Calculated properties

CaRhTeO6 in P312 was studied in r2SCAN, where its valence band effective density of states Nv at 300 K equals 5.2e+19 cm^-3, its separation of the two highest valence bands in the VBM spin channel equals 0.36 eV and its ΔE to VB top of opposite spin equals 0.25 eV.

KCaInTe3 in Cmcm was studied in r2SCAN+rVV10, where its convex hull distance ΔE_hull equals 47 meV atom⁻¹, its crystal binding energy relative to isolated atoms equals 3.40 eV atom⁻¹, its D_calc equals 4.50 g/cc and its energy of formation including the spin-orbit interaction equals -1.177 eV atom⁻¹.

Be2SnGePAs3 in P1 (at 0.5 gigapascals) was studied in HSE06, where its V/N equals 20.1 Å3/atom.

TaCrCo in Imma was studied in r2SCAN, where its Vzz at the Ta nucleus equals -2.99 ×10²¹ V/m², its electric field gradient asymmetry η at the tantalum nucleus equals 0.18, its Ta quadrupolar coupling constant CQ (absolute value) equals 229 MHz, its max. NQR freq. (Ta) equals 49.0 MHz, its Vzz at the Cr nucleus equals -1.77 ×10²¹ V/m² and its electric field gradient asymmetry η at the chromium nucleus equals 0.68.

A neutral oxygen monovacancy (VO) (next to 3 Sc and 1 Zn) in Sc4CdZnO8 in F-43m (28-atom supercell, referenced to the pure elements) was studied in WC (remark: doubtful: it includes the strain energy of another functional's geometry), where its formation energy equals 5.92 eV.

amorphous Sr0.7Ta0.3O1.45 on GaN was studied in r2SCAN with hybrid band edges (remark: a learned potential made the glass), where its valence band offset (barrier for holes from the semiconductor into the insulator) equals 0.826 eV.

Within r2SCAN+U, Mn9Fe4O24 in Cm is found to have an E_form of -1.70 eV atom⁻¹.

Within HSE06, GeTiO4 in P21/c is found to have a computed direct gap Eg,dir of 3.222 eV.

Within r2SCAN, Y2CuZn16 in R3m is found to have a plasma frequency of 4.02 eV, a root mean square (RMS) electron velocity on the Fermi surface of 6.02 ×10⁵ m/s, a figure of merit ρ0λ of 19.9 ×10⁻¹⁶ Ω m², a smallest principal plasma frequency of 4.02 eV, a largest intraband plasma frequency of 4.03 eV and a resistivity scaling figure of merit ρλ for the best axis of 19.5 ×10⁻¹⁶ Ω m².

Within MACE-MPA-0 (machine-learned potential), Pb5ZnS3Se3 in R3 is found to have an E_form of -0.44 eV atom⁻¹.

MoFeGa in P-62m was studied in r2SCAN, where its number of electrons in occupied 4d states per Mo atom equals 5.4, its centroid of the occupied Mo 4d PDOS (EF = 0) equals -2.63 eV, its number of electrons in occupied 3d states per Fe atom equals 6.7, its centroid of the occupied Fe 3d PDOS (EF = 0) equals -2.61 eV, its number of electrons in occupied 4s states per Ga atom equals 1.1 and its centroid of the occupied Ga 4s PDOS (EF = 0) equals -7.64 eV.

SrPt2SbAs in P4/nmm was studied in r2SCAN, where its ε2^inter(3 eV) equals 7.6 and its ε2^inter(5 eV) equals 7.8.

Within TM, IrAgTe4 in P2/m (at 1 GPa) is found to have a D(E) averaged from about 0.2 eV below to about 0.2 eV above EF of 0.346 states/eV per atom.

Within r2SCAN, Ca3IrGa3 in C2/m is found to have an E_form of -0.59 eV atom⁻¹.

Within HSE06, LuTaN2 in P63/mmc is found to have a minimum optical phonon frequency ω_min at the Γ point (imaginary modes negative) of 88.77 cm-1.

K4PtAs2 in R-3m was studied in r2SCAN+rVV10, where its V/N equals 34.9 Å3/atom.

Within r2SCAN, SbO2F in Cc is found to have a K0 of 74 GPa.

Within r2SCAN, a complex of a nitrogen interstitial and tantalum at the hafnium position (N_i–Ta_Hf) in monoclinic HfO2 (remark: Ta_Hf–N_i(-2) can rearrange into a lower defect; Ta_Hf–N_i can rearrange into a lower defect) is found to have an ε(2-/0) − Ev of 2.64 eV and an ε(3-/2-) − Ev of 4.56 eV.

A neutral yttrium monovacancy (VY) in Y2PdGa7 in P-4m2 (supercell of 30 atoms) was studied in HSEsol, where its D(E) averaged from about 0.4 eV below to about 0.4 eV above EF equals 0.250 states/eV per atom.

Within r2SCAN with HSE06 band edges, lanthanum at the calcium position (LaCa) in parawollastonite (CaSiO3) in P21/c (Wyckoff position 4e (0.26, 0.12, 0.6), at the chemical potential limit most favorable to the defect) (remark: further charges may be stable) is found to have a formation energy with the Fermi level at midgap of -0.58 eV.

WAlB in Cmcm was studied in r2SCAN, where its Drude plasma frequency in the a direction equals 4.5 eV, its b-axis plasma energy equals 2.2 eV and its c-axis plasma frequency equals 3.4 eV.

Cd2GeSiAs4 in I-4 was studied in PBEsol, where its minimum optical phonon frequency ω_min at the Γ point (imaginary modes negative) equals 42.96 cm-1.

SrNi2F6 in P-31m was studied in r2SCAN+U, where its convex hull distance ΔE_hull equals 14 meV atom⁻¹ and its D_calc equals 4.24 g/cc.

Fe3(PO4)2(OH)2 in P21/c (at 600 K) was studied in r2SCAN+U, where its phonon frequency below which 50% of the heat is carried for a grain size of 100 nm equals 79 cm-1 and its phonon frequency below which 90% of the heat is carried for a grain size of 100 nm equals 248 cm-1.